DFT results

an optimally tuned hybrid (PBE-based, with a spin-orbit correction) run on Na2HgO2 in I4/mmm finished: computed direct–fundamental bandgap difference (optimally tuned hybrid functional) = 0.13 eV
an optimally tuned hybrid (PBE-based, with a spin-orbit correction) run on InThNSe2 in P2_1/m finished: computed direct–fundamental bandgap difference (optimally tuned hybrid functional) = 0.00 eV
an optimally tuned hybrid (PBE-based, with a spin-orbit correction) run on RuSi4P4 in P1 finished: computed direct–fundamental bandgap difference (optimally tuned hybrid functional) = 0.25 eV
an optimally tuned hybrid (PBE-based, with a spin-orbit correction) run on LiNbO3-type ZnSnO3 finished: computed direct–fundamental bandgap difference (optimally tuned hybrid functional) = 0.00 eV
an optimally tuned hybrid (PBE-based, with a spin-orbit correction) run on CaGaSiN3 in Cc finished: computed direct–fundamental bandgap difference (optimally tuned hybrid functional) = 0.12 eV
an optimally tuned hybrid (PBE-based, with a spin-orbit correction) run on CaBiS2I in C2/m finished: computed direct–fundamental bandgap difference (optimally tuned hybrid functional) = 0.06 eV
an optimally tuned hybrid (PBE-based) run on BeB3O5F in Pc finished: computed direct–fundamental bandgap difference (optimally tuned hybrid functional) = 0.39 eV, tuned fraction of short-range exact exchange = 37.9 %, Wannier function spread (tuning orbital) = 0.78 Å²
an optimally tuned hybrid (PBE-based, with a spin-orbit correction) run on Rb2H(OH) in Cm finished: computed direct–fundamental bandgap difference (optimally tuned hybrid functional) = 0.02 eV
an optimally tuned hybrid (PBE-based, with a spin-orbit correction) run on HgTaF6 in C2/m finished: computed direct–fundamental bandgap difference (optimally tuned hybrid functional) = 0.02 eV